First-principles data

At the r²SCAN level, monoclinic Be3(AsO4)2 (space group C2/c) shows a mean electron mass of 0.57 m_e.

According to r²SCAN, silver nitrate phase II has a mean electron mass of 1.60 m_e.